Formula & Space group & System & Theory & r2SCAN+vdW average phonon linewidth-to-frequency ratio at 300 K [%] & Relative coherence contribution to the lattice thermal conductivity at 300 K (BTE, r2SCAN) [%] \\
\hline
CuHg3GaTe5 & C222_1 & temperature: 300 & Boltzmann equation in r²SCAN+rVV10 & 5.9 & 16.80 \\